First-principles data

We ran r2SCAN meta-GGA on Ca4CuIn12 (Im-3m) and found that its absorption of a small sphere in water (400 to 700 nm) is 13 μm²/μm³ and its absorption of a small sphere in water (700 to 1350 nm) is 2.0 μm²/μm³. When Ni₅PtZn₆ (Cmmm, No. 65) is calculated with r2SCAN meta-GGA, the absorption of a small sphere in water (400 to 700 nm) is 23 μm²/μm³ and the absorption of a small sphere in water (700 to 1350 nm) is 5.2 μm²/μm³. When Ba₂Pd₆ZnGa (C2/m, No. 12) is calculated with r2SCAN meta-GGA, the absorption of a small sphere in water (400 to 700 nm) is 16 μm²/μm³ and the absorption of a small sphere in water (700 to 1350 nm) is 6.3 μm²/μm³. When Ni₅Rh₂Zn (Fmmm, No. 69) is calculated with r2SCAN meta-GGA, the absorption of a small sphere in water (400 to 700 nm) is 13 μm²/μm³ and the absorption of a small sphere in water (700 to 1350 nm) is 2.9 μm²/μm³. We ran r2SCAN+rVV10 on In₂Te₃ (P-3m1, No. 164) and found that its absorption of a small sphere in water (400 to 700 nm) is 9.5 μm²/μm³ and its absorption of a small sphere in water (700 to 1350 nm) is 2.7 μm²/μm³. We ran r2SCAN meta-GGA on TiNb₃Sn₂B₂ (P3m1, No. 156) and found that its absorption of a small sphere in water (400 to 700 nm) is 10 μm²/μm³ and its absorption of a small sphere in water (700 to 1350 nm) is 6.2 μm²/μm³. When Ca₃GaAl₃ (C2/m, No. 12) is calculated with r2SCAN meta-GGA, the absorption of a small sphere in water (400 to 700 nm) is 17 μm²/μm³ and the absorption of a small sphere in water (700 to 1350 nm) is 5.9 μm²/μm³. When Sr₄ZnGa₃ (Imm2, No. 44) is calculated with r2SCAN meta-GGA, the absorption of a small sphere in water (400 to 700 nm) is 28 μm²/μm³ and the absorption of a small sphere in water (700 to 1350 nm) is 8.5 μm²/μm³. When MnFeCoGa (Pmmm, No. 47) is calculated with r2SCAN meta-GGA, the absorption of a small sphere in water (400 to 700 nm) is 15 μm²/μm³ and the absorption of a small sphere in water (700 to 1350 nm) is 4.7 μm²/μm³. We ran r2SCAN meta-GGA on Sr₂Pd₅Pt₅ (Pmmm, No. 47) and found that its absorption of a small sphere in water (400 to 700 nm) is 17 μm²/μm³ and its absorption of a small sphere in water (700 to 1350 nm) is 4.2 μm²/μm³. We ran r2SCAN+rVV10 on Ba₃Au₃P₂ (Cmcm, No. 63) and found that its absorption of a small sphere in water (400 to 700 nm) is 16 μm²/μm³ and its absorption of a small sphere in water (700 to 1350 nm) is 3.7 μm²/μm³. When SrAu2Sn2 (C2/m) is calculated with r2SCAN meta-GGA, the absorption of a small sphere in water (400 to 700 nm) is 17 μm²/μm³ and the absorption of a small sphere in water (700 to 1350 nm) is 7.5 μm²/μm³.